A neutral vacant In site (Va_In) (site 3 of 3) in ordered In0.5Ga0.5Sb (Pm) (supercell size: 24 atoms) was studied in DFT-LDA, where its calculated occupied-unoccupied gap equals 0.000 eV.
The (210) surface of LaCoSi (P213) (no spin) was studied in r2SCAN meta-GGA, where its E_surf equals 1.40 J/m².
AgAl6 (R-3m) was studied in r2SCAN meta-GGA, where its ε2^inter(0.5 eV) equals 248, its ε2^inter(0.75 eV) equals 140, its ε2^inter(1 eV) equals 92, its ε2^inter(1.25 eV) equals 62, its ε2^inter(1.5 eV) equals 42 and its ε2^inter(2 eV) equals 28.
Fm-3m Pt(111) on R-3m KLaO2(0001) was studied in r2SCAN+rVV10 (remark: this method failed a lab check: work of separation), where its separation work equals 0.637 J/m².
Within r2SCAN meta-GGA, HfTi2Ni3PdAs4 (Pm) is found to have an electric field gradient Vzz at Hf of -8.39 ×10²¹ V/m², a quadrupole asymmetry parameter for hafnium of 0.21, a Hf quadrupolar coupling constant CQ (absolute value) of 684 MHz and a position of the highest-frequency peak in the hafnium NQR spectrum of 146 MHz.
Within r2SCAN meta-GGA, B2Ru3Tb (P6/mmm) is found to have an a-axis plasma energy of 4.0 eV and a plasma energy along the c axis of 5.5 eV.
F4Ni (C2/m) was studied in r2SCAN+U+rVV10, where its Curie temperature TC equals 5.3 K, its TMF equals 14 K, its Weiss temperature θW equals 14 K and its magnon band width equals 5.7 meV.
Within LAK, half-Heusler CoSbZr (F-43m) is found to have an elastic constant C33 of 276 GPa, an elastic constant C44 of 68.4 GPa and an elastic constant C66 of 68.4 GPa.
GeC (P-6m2) (-2% biaxial strain in the (0001) plane) was studied in GFN1-xTB (tight binding), where its lowest zone-center optical phonon frequency (negative if imaginary) equals 93.24 cm^-1.
Within DFT (PBEsol), Co2ZrTi2Ge4 (C2/m) is found to have a DOS near EF (about ±0.4 eV) of 0.666 states/eV per atom and an alloy formation enthalpy from the C2/m parent compounds Co2Ti3Ge4 and Co2Zr3Ge4 of -26.20 meV atom⁻¹.
Within r2SCAN+rVV10, the (10-11) surface plane of Br9Cs3In2 (P6_3/mmc) (terminated by Br (out of CsBr), with Cs (out of CsBr) and Cs2Br6 beneath) is found to have an E_surf of 0.22 J/m².
Within r2SCAN meta-GGA, the (112) surface of PtCu3Be4 (I4/mmm) is found to have an E_surf of 1.96 J/m².
Within r2SCAN meta-GGA, Ga2Ni9W (P4/mmm) is found to have a perceptual lightness L* of 83, a CIELAB a* of 1, a CIELAB yellow-blue coordinate b* of 3 and a colour coordinate C* (CIELAB) of 3.
BGdN2 (R-3c) was studied in r2SCAN meta-GGA, where its rigidity modulus equals 78 GPa and its E equals 203 GPa.
non-crystalline silicon-tellurium (40 at.% Si and 60 at.% Te) was studied in r2SCAN+rVV10 (remark: a learned potential made the glass), where its material density equals 4.27 g cm⁻³.
Within r2SCAN+rVV10 shifted to the HSE06 gap, bayerite AlH3O3 (P2_1/c) is found to have a static refractive index n(0) of 1.58, an electronic dielectric constant of 2.49, a 589 nm refractive index of 1.59, a Δn(λ → ∞) of 0.027, a 589 nm birefringence of 0.027 and a Vd of 91. Experimentally, AlH3O3 (gibbsite, P21/c) has a refractive index of 1.566 (at 589 nm) and a size of the birefringence of 0.02 (at 589 nm).